Computed values

## HfZrO4 (Pc), Al on Hf's site next to Ti on Hf's site, an ordered alloy
r2SCAN results
remark: Al_Hf–Ti_Hf can rearrange into a lower defect
transition level above valence band (0/-1): 0.39 eV
transition level above valence band (-1/-2): 3.51 eV
transition level above valence band (-2/-3): 4.35 eV

## Sr₂Bi₂O₂S₃ (C2/m), Pb dopant on a Bi site (Pb_Bi)
r2SCAN with HSE06 band edges results
transition level above valence band (+1/-1): 0.10 eV
transition level below conduction band (+1/-1): 1.98 eV

## 1T-TiS₂, Cl dopant on a S site (Cl_S)
HSE06 results
transition level above valence band (+1/0): 0.62 eV
transition level below conduction band (+1/0): 0.00 eV

## Sr₄Nb₂O₉ (P6₃/m), native O interstitial (Oᵢ)
HSE06 results
remark: further charges may be stable
transition level above valence band (0/-2): 2.70 eV
transition level below conduction band (0/-2): 2.72 eV

## ZrSe₃ (P2₁/m), P dopant on a Se site (P_Se), Wyck. 2e, frac. coords [0.04, 0.25, 0.83]
HSE06 results
transition level above valence band (0/-1): 0.47 eV
transition level below conduction band (0/-1): 0.57 eV

## ZnInGaO₄ (R3m), Si dopant on a Ga site (Si_Ga)
HSE06 results
remark: further charges may be stable
transition level above valence band (+1/0): 3.00 eV
transition level below conduction band (+1/0): 0.03 eV

## ScPSe₃S (P-1), Mg dopant on a Sc site (Mg_Sc)
DD-RSH-CAM results
remark: further charges may be stable
transition level above valence band (0/-1): 0.74 eV
transition level below conduction band (0/-1): 1.61 eV

## PbZrO₃ (Pbam), Pb on the Zr site (Pb_Zr)
r2SCAN with HSE06 band edges results
transition level above valence band (0/-2): 2.00 eV
transition level below conduction band (0/-2): 1.86 eV

## B6P (R-3m), Ge on P's site
r2SCAN with HSE06 band edges results
transition level above valence band (0/-1): 0.87 eV
transition level below conduction band (0/-1): 2.34 eV

## monoclinic HfO₂ (P2₁/c), Ti–vacancy complex (Ti_Hf–V_O)
PBE0 results
transition level above valence band (+2/+1): 3.46 eV
transition level above valence band (+1/0): 4.55 eV
transition level above valence band (0/-1): 4.86 eV
transition level above valence band (-1/-2): 5.60 eV

## non-crystalline O₆₀Ga₄₀, interstitial Ti (Tiᵢ), mean of the individual site values
HSE06 results
remark: this method failed its lab check; a learned potential made the glass
transition level above valence band (+3/+2): 3.46 eV
transition level below conduction band (+3/+2): 0.26 eV
transition level above valence band (+2/+1): 3.49 eV
transition level below conduction band (+2/+1): 0.24 eV
transition level above valence band (+3/+1): 3.43 eV
transition level below conduction band (+3/+1): 0.31 eV

## orthorhombic Al₂Mo₃O₁₂, Nb dopant on a Mo site (Nb_Mo), Wyckoff 8d, x = 0.15, y = 0.1, z = 0.38
r2SCAN with HSE06 band edges results
transition level above valence band (0/-1): 1.86 eV
transition level below conduction band (0/-1): 3.42 eV

## Sr₂AlGeP (P2₁/m), Ni dopant on an Al site (Ni_Al)
HSE06 results
transition level above valence band (0/-1): 0.24 eV
transition level below conduction band (0/-1): 0.44 eV
transition level above valence band (-1/-2): 0.61 eV
transition level below conduction band (-1/-2): 0.08 eV

## BaSb2F12 (P-1), La on Ba's site
HSE06 results
transition level above valence band (+1/-1): 5.63 eV
transition level below conduction band (+1/-1): 1.76 eV

## ordered Cd₀.₈Zn₀.₂Te (R3m), Sm dopant on a Cd site (Sm_Cd), 3a (0, 0, 0)
r2SCAN+rVV10 with HSE06 band edges results
remark: 4f levels left out
transition level above valence band (+1/0): 1.56 eV
transition level below conduction band (+1/0): 0.01 eV

## Ba2LaTaO6 (C2/m), N on O's site, site 8j at 0.04 0.27 0.31
DD-RSH-CAM results
transition level above valence band (+3/+2): 2.15 eV
transition level below conduction band (+3/+2): 4.16 eV
transition level above valence band (0/-1): 2.96 eV
transition level below conduction band (0/-1): 3.35 eV

## La₂GaN₃ (C2/c), Cr dopant on a Ga site (Cr_Ga)
HSE06 results
transition level above valence band (+3/+2): 1.06 eV
transition level below conduction band (+3/+2): 1.56 eV
transition level above valence band (+2/+1): 1.28 eV
transition level below conduction band (+2/+1): 1.35 eV
transition level above valence band (+1/0): 2.15 eV
transition level below conduction band (+1/0): 0.48 eV

## beta-B₂O₃, S dopant on an O site (S_O), 4a (0, 0.25, 0.93)
r2SCAN with HSE06 band edges results
transition level above valence band (+1/0): 2.38 eV
transition level below conduction band (+1/0): 8.26 eV
transition level above valence band (0/-2): 7.47 eV
transition level below conduction band (0/-2): 3.17 eV

## BaP₃ (C2/m), Se dopant on a P site (Se_P), 8j, frac. coords. 0.08 0.27 0.71
r2SCAN+rVV10 with HSE06 band edges results
transition level above valence band (+1/0): 0.93 eV
transition level below conduction band (+1/0): 0.24 eV
transition level above valence band (0/-1): 1.01 eV
transition level below conduction band (0/-1): 0.16 eV

## α-CaAlF₅, La dopant on a Ca site (La_Ca)
r2SCAN with HSE06 band edges results
remark: further charges may be stable
transition level above valence band (+1/-1): 8.53 eV
transition level below conduction band (+1/-1): 1.10 eV

## zinc-blende BN, C–C complex (C_B–C_N)
PBE0 results
remark: at or just beyond a band edge in HSE06
transition level above valence band (0/-2): 6.30 eV
transition level below conduction band (0/-2): 0.25 eV

## amorphous TiO2, interstitial K, mean over sites
HSE06 results
remark: this method failed its lab check; a learned potential made the glass; the carrier often lies away from the defect
transition level above valence band (+1/0): 3.54 eV
transition level below conduction band (+1/0): 0.70 eV

## WMoS4 (Cmm2), interstitial H
r2SCAN+rVV10 with HSE06 band edges results
transition level above valence band (+1/0): 0.91 eV
transition level below conduction band (+1/0): 0.62 eV
transition level above valence band (0/-1): 1.17 eV
transition level below conduction band (0/-1): 0.37 eV

## 4H-SiC (P63mc), interstitial N
HSE06 results
transition level above valence band (+2/+1): 0.10 eV
transition level below conduction band (+2/+1): 3.04 eV
transition level above valence band (+1/0): 0.93 eV
transition level below conduction band (+1/0): 2.21 eV
transition level above valence band (0/-1): 2.08 eV
transition level below conduction band (0/-1): 1.06 eV

## Lu₂WO₆ (P2/c), Zr dopant on a Lu site (Zr_Lu), 4g (0.3, 0.32, 0.92)
HSE06 results
remark: further charges may be stable
transition level above valence band (+1/0): 3.91 eV
transition level below conduction band (+1/0): 0.80 eV

## beta-Y₂Si₂O₇ (C2/m), Cl dopant on an O site (Cl_O), 2c site (0, 0, 0.5)
HSE06 results
remark: further charges may be stable
transition level above valence band (+1/-1): 5.87 eV
transition level below conduction band (+1/-1): 0.72 eV

## ZnBeTe2 (Pmn21), F on Te's site, site 2a at 0 0.1 0.38
r2SCAN+rVV10 with HSE06 band edges results
transition level above valence band (+1/-1): 0.94 eV
transition level below conduction band (+1/-1): 1.63 eV
transition level above valence band (-1/-2): 2.28 eV
transition level below conduction band (-1/-2): 0.29 eV
transition level above valence band (-2/-3): 2.50 eV
transition level below conduction band (-2/-3): 0.08 eV

## BeGeN₂ (Pna2₁), Ge on the N site (Ge_N), 4a (0.09, 0.63, 0.39)
HSE06 results
remark: further charges may be stable
transition level above valence band (0/-1): 2.97 eV
transition level below conduction band (0/-1): 2.06 eV

## BaGeOF4 (Pbcm), Al on Ge's site
DD-RSH-CAM results
remark: further charges may be stable
transition level above valence band (0/-1): 3.33 eV
transition level below conduction band (0/-1): 5.97 eV

## Cu₂CdSiSe₂S₂ (C2), F dopant on a S site (F_S)
r2SCAN with HSE06 band edges results
transition level above valence band (+1/-1): 1.58 eV
transition level below conduction band (+1/-1): 0.28 eV

## Ra₂B₅O₉I (Pnn2), K dopant on a Ra site (K_Ra), 4c site (0.22, 0.55, 0.15)
r2SCAN with HSE06 band edges results
remark: further charges may be stable
transition level above valence band (0/-1): 1.40 eV
transition level below conduction band (0/-1): 3.95 eV

## ordered Cd₀.₅Zn₀.₅Se (R3m), Se on the Zn site (Se_Zn)
DD-RSH-CAM results
transition level above valence band (+2/+1): 0.18 eV
transition level below conduction band (+2/+1): 2.08 eV
transition level above valence band (+1/0): 0.58 eV
transition level below conduction band (+1/0): 1.68 eV
transition level above valence band (0/-1): 1.84 eV
transition level below conduction band (0/-1): 0.42 eV